DFT results

- rhombohedral CrMo3Ru2 (space group R-3m), under biaxial strain of -1.2% in the (11-20) plane: PBEsol+DMFT Sommerfeld coefficient γ 8.268 mJ/(mol K²)
- rhombohedral Au2CuSn (space group R3m): DFT (r2SCAN) convex hull distance ΔE_hull 95 meV/atom, energy of cohesion 3.50 eV/atom, N(EF) 0.32 per eV per atom, Sommerfeld constant without mass enhancement 3.00 mJ/(mol K²), density ρ 12.64 g cm⁻³, heat of formation with spin-orbit effects included 0.000 eV/atom
- CuFeCoGe2 (space group Pmma): PBEsol+DMFT Sommerfeld coefficient γ 12.005 mJ/(mol K²)
- tetragonal FeNi4Zn5 (space group P4/mmm): DFT (r2SCAN) convex hull distance ΔE_hull 26 meV/atom, energy of cohesion 3.26 eV/atom, N(EF) 0.35 per eV per atom, Sommerfeld constant without mass enhancement 8.3 mJ/(mol K²), density ρ 8.70 g cm⁻³
- Hf4AuGaC2 (space group P-6m2): DFT (r2SCAN) convex hull distance ΔE_hull 51 meV/atom, energy of cohesion 6.68 eV/atom, N(EF) 0.57 per eV per atom, Sommerfeld constant without mass enhancement 10.80 mJ/(mol K²), density ρ 12.81 g cm⁻³, heat of formation with spin-orbit effects included -0.819 eV/atom
- cubic Th3Co3Sb4 (space group I-43d): DFT (r2SCAN) convex hull distance ΔE_hull 67 meV/atom, energy of cohesion 4.93 eV/atom, N(EF) 0.85 per eV per atom, Sommerfeld constant without mass enhancement 20.0 mJ/(mol K²), density ρ 10.09 g cm⁻³, heat of formation with spin-orbit effects included -0.713 eV/atom
- cubic CuMn4S8 (space group F-43m): DFT (r2SCAN) convex hull distance ΔE_hull 6 meV/atom, energy of cohesion 3.89 eV/atom, N(EF) 0.32 per eV per atom, Sommerfeld constant without mass enhancement 9.6 mJ/(mol K²), density ρ 3.85 g cm⁻³
- monoclinic AuBS2 (space group P21): DFT (PBEsol) lowest zone-center optical phonon frequency (negative if imaginary) 56.60 cm⁻¹, orientation-averaged linear thermal expansion coefficient αL(300 K) 9.268 ppm/K, mode-averaged Grüneisen parameter at T = 300 K 0.884, Cp (300 K) 80.84 J/(mol K), S(298.15 K) 106.84 J/(mol K)
- monoclinic CrIrCo (space group P21/m): PBEsol+DMFT Sommerfeld coefficient γ 8.982 mJ/(mol K²)
- cubic MgIrPtGa (space group F-43m): DFT (r2SCAN) convex hull distance ΔE_hull 82 meV/atom, energy of cohesion 4.96 eV/atom, N(EF) 0.38 per eV per atom, Sommerfeld constant without mass enhancement 3.64 mJ/(mol K²), density ρ 13.86 g cm⁻³, heat of formation with spin-orbit effects included -0.594 eV/atom
- orthorhombic NbW2MoS8 (space group Pmm2): r2SCAN+rVV10 convex hull distance ΔE_hull 10 meV/atom, energy of cohesion 5.52 eV/atom, N(EF) 0.21 per eV per atom, Sommerfeld constant without mass enhancement 6.0 mJ/(mol K²), density ρ 6.12 g cm⁻³, heat of formation with spin-orbit effects included -0.991 eV/atom
- tetragonal Pd4Cu3As (space group I4/mmm): DFT (r2SCAN) convex hull distance ΔE_hull 41 meV/atom, energy of cohesion 4.06 eV/atom, N(EF) 0.35 per eV per atom, Sommerfeld constant without mass enhancement 6.56 mJ/(mol K²), density ρ 10.5 g cm⁻³
- monoclinic Ba3Zn4Sn2 (space group C2/m): DFT (r2SCAN) convex hull distance ΔE_hull 65 meV/atom, energy of cohesion 2.53 eV/atom, N(EF) 0.43 per eV per atom, Sommerfeld constant without mass enhancement 9.18 mJ/(mol K²), density ρ 5.47 g cm⁻³, heat of formation with spin-orbit effects included -0.470 eV/atom
- hexagonal WNi7 (space group P-6m2), uniaxially strained by +3% along [1-100], zero transverse strain: PBEsol+DMFT Sommerfeld coefficient γ 22.960 mJ/(mol K²)
- trigonal Sc18Hf4Zn41 (space group P3): PET-MAD, by thermodynamic integration melting point predicted by a universal machine-learning interatomic potential 1167 K, heat of fusion by a universal potential 844 kJ/mol, solid-to-liquid volume change predicted by a foundation-model potential 2.9 %
- orthorhombic Ti2MnRh3 (space group Cmmm): DFT (r2SCAN) convex hull distance ΔE_hull 12 meV/atom, energy of cohesion 5.58 eV/atom, N(EF) 0.50 per eV per atom, Sommerfeld constant without mass enhancement 7.02 mJ/(mol K²), density ρ 8.79 g cm⁻³